Simulation summary

* RbFeSiO4 [P63, no. 173], start: r²SCAN: G0W0@r2SCAN QP gap Eg from r2SCAN-based G0W0 5.27 eV, smallest same-spin direct gap from G0W0 on top of r²SCAN 5.30 eV, energy separation between spin-up and spin-down conduction band edges from one-shot GW on r2SCAN 0.00 eV, VBM spin splitting from G0W0 with an r2SCAN starting point 0.00 eV
* Co2O3 [I-4m2, no. 119], start: r²SCAN: G0W0@r2SCAN QP gap Eg from r2SCAN-based G0W0 1.55 eV, smallest same-spin direct gap from G0W0 on top of r²SCAN 1.61 eV, energy separation between spin-up and spin-down conduction band edges from one-shot GW on r2SCAN 0.00 eV, VBM spin splitting from G0W0 with an r2SCAN starting point 0.00 eV; vs observed: Co2O3 (phase not stated): band gap = 1.8 eV (approximate value)